First-principles data

monoclinic Ti5FeN6 [C2/m, monoclinic], (0 1 0)-oriented surface, 13.4-Å-thick slab / HSE12s (remark: not the ground state) / computed band gap 0.0 eV